Task: estimate the strained cells' levels (r2SCAN, without spin-orbit coupling) result for InWO4 in C2/m (temperature: 600, bands: hse06, carriers: holes, doping: 19).
Answer: deformation potential constant for holes 2.1 eV

Task: estimate the strained cells' levels (r2SCAN, without spin-orbit coupling) result for Mg2CdTe3 in Cc.
Answer: deformation potential constant for holes 1.8 eV

Q: What does strained cells' levels (r2SCAN, without spin-orbit coupling) give for CsTe4Se2 in P1?
A: The deformation potential constant for holes is 0.6 eV.

Q: What does strained cells' levels (r2SCAN, without spin-orbit coupling) give for Au4GeO4 in P42/n?
A: The deformation potential constant for holes is 3.0 eV.

Task: estimate the strained cells' levels (r2SCAN, without spin-orbit coupling) result for La3Au3Sb4 in I-43d (temperature: 600, bands: hse06, carriers: holes, doping: 19).
Answer: deformation potential constant for holes 1.1 eV

Task: estimate the strained cells' levels (r2SCAN, without spin-orbit coupling) result for MgZrO3 (magnesium zirconium trioxide) in R3c.
Answer: deformation potential constant for holes 2.2 eV

Q: What does strained cells' levels (r2SCAN, without spin-orbit coupling) give for Na2MgSi in P63/mmc (temperature: 600, bands: hse06, carriers: holes, doping: 19)?
A: The deformation potential constant for holes is 1.9 eV.